When hexagonal SrZn$_5$ (space group P6/mmm, hexagonal) is calculated with LDA, the unit-cell volume is 101.5 Å³, the number of formula units Z is 1 and the volume per atom is 16.92 Å³. When SrCu (space group R-3m) is calculated with r2SCAN+rVV10, the unit-cell volume (hexagonal axes) is 367.4 Å³ and the number of formula units Z is 6. We ran r2SCAN on tetragonal ZnAl$_2$GeN$_4$ (space group I$\bar{4}$2m, tetragonal) and found that its unit-cell volume (Z = 2) is 173.7 Å³ and its volume per atom is 10.85 Å³. We ran r2SCAN0 on orthorhombic CeNiC$_2$ (space group Amm2, orthorhombic) and found that its unit-cell volume is 107.4 Å³ and its number of formula units Z is 2. When AlCu (space group P21/m) is calculated with PET-MAD-S 1.6 (machine-learned potential), the unit-cell volume (Z = 4) is 107.9 Å³ and the volume per atom is 13.49 Å³. When trigonal Sc$_6$SnPbS (space group P3m1, trigonal) is calculated with MACE-MPA-0 (machine-learned potential), the unit-cell volume (9 atoms) is 203.6 Å³. When monoclinic CaLaIrZn (space group C2, monoclinic) is calculated with HSE06, the unit-cell volume (8 atoms) is 199.6 Å³ and the volume per atom is 24.95 Å³. We ran r2SCAN+rVV10 on Sn3O2Br2 (space group P21/m) and found that its unit-cell volume is 714.6 Å³ and its number of atoms in the cell is 28. We ran HSEsol on barite-type KClO$_4$ and found that its unit-cell volume is 358.6 Å³ and its number of formula units Z is 4. We ran PBEsol on hexagonal SrAuAs (space group P6$_3$/mmc, hexagonal) and found that its unit-cell volume is 144.7 Å³ and its number of atoms in the cell is 6. We ran PBEsol on tetragonal Sc$_4$HfN$_4$ (space group I4/m, tetragonal) and found that its unit-cell volume (Z = 2) is 225.5 Å³. We ran PBE on orthorhombic Pb$_2$ZrTiO$_6$ (space group Amm2, orthorhombic) and found that its unit-cell volume is 287.0 Å³ and its number of atoms in the cell is 20. We ran HISS on Y7Ni2Se2 (space group Imm2) and found that its unit-cell volume is 547.5 Å³ and its number of atoms in the cell is 22. We ran GFN1-xTB (tight binding) on hexagonal ScGa$_3$N$_4$ (space group P$\bar{6}$m2, hexagonal) (remark: doubtful: it relaxed to a cell whose proportions differ from the given one's by over 8%) and found that its unit-cell volume (8 atoms) is 93.97 Å³. When monoclinic Rb$_2$(OH)I (space group P2$_1$/m, monoclinic) is calculated with r2SCAN+rVV10, the unit-cell volume is 288.2 Å³ and the number of atoms in the cell is 10. When tetragonal LaHfRh$_2$ (space group P4/mmm, tetragonal) is calculated with r2SCAN, the unit-cell volume (4 atoms) is 79.23 Å³. When Sc2Ta2C3 (space group C2/m) is calculated with r2SCAN, the unit-cell volume is 189.4 Å³, the number of atoms in the cell is 14 and the volume per atom is 13.53 Å³. We ran rVV10 on monoclinic Sb$_2$PS$_2$ (space group C2/m, monoclinic) and found that its unit-cell volume (Z = 4) is 492.8 Å³ and its volume per atom is 24.64 Å³. When monoclinic NbP$_2$O$_7$ (space group P2$_1$, monoclinic) is calculated with r2SCAN, the unit-cell volume is 282.2 Å³ and the number of atoms in the cell is 20. When hexagonal Cs$_6$CuAgO$_2$ (space group P$\bar{6}$m2, hexagonal) is calculated with PBEsol, the unit-cell volume is 379.3 Å³ and the number of formula units Z is 1. We ran LDA on hexagonal Mg$_2$Y (space group P6$_3$/mmc, hexagonal) and found that its unit-cell volume is 148.0 Å³, its number of formula units Z is 2 and its volume per atom is 24.66 Å³. When tetragonal AgGa$_2$AsSe$_2$ (space group I$\bar{4}$m2, tetragonal) is calculated with r2SCAN+rVV10, the unit-cell volume is 286.4 Å³ and the number of atoms in the cell is 12. We ran r2SCAN on tetragonal Mn$_2$Ni$_2$GeTe (space group I$\bar{4}$2d, tetragonal) and found that its unit-cell volume (Z = 4) is 384.2 Å³ and its volume per atom is 16.01 Å³. When NaSr2LaTi4O12 (space group P-42m) is calculated with r2SCAN+rVV10, the unit-cell volume (20 atoms) is 233.1 Å³. When monoclinic La$_4$TeSe$_3$At$_4$ (space group Cm, monoclinic) is calculated with PET-MAD-S 1.6+D3(BJ) (machine-learned potential), the unit-cell volume is 950.8 Å³ and the number of formula units Z is 2. We ran r2SCAN on tetragonal La$_3$Ni$_2$B$_2$N$_3$ (space group I4/mmm, tetragonal) and found that its unit-cell volume is 280.7 Å³ and its number of formula units Z is 2. We ran HSEsol on TaP2 (space group Immm) and found that its unit-cell volume (12 atoms) is 187.6 Å³ and its volume per atom is 15.63 Å³. When orthorhombic Mo$_2$InGaO$_8$ (space group Imm2, orthorhombic) is calculated with r2SCAN, the unit-cell volume (24 atoms) is 272.4 Å³ and the volume per atom is 11.35 Å³. When orthorhombic RbHf$_2$TaO$_7$ (space group Pnma, orthorhombic) is calculated with r2SCANh, the unit-cell volume is 687.7 Å³, the number of formula units Z is 4 and the volume per atom is 15.63 Å³. When Zr4Ir4Fe3Co (space group P2/m) is calculated with MACE-MPA-0 (machine-learned potential), the unit-cell volume is 190.0 Å³, the number of atoms in the cell is 12 and the volume per atom is 15.84 Å³. When triclinic La$_{27}$Ir$_{17}$Zn (space group P1, triclinic) is calculated with r2SCAN, the unit-cell volume (45 atoms) is 1210 Å³. We ran PBEsol on tetragonal RhCo$_3$Ni$_2$Pt$_6$ (space group I4/mmm, tetragonal) and found that its unit-cell volume is 315.4 Å³ and its number of atoms in the cell is 24.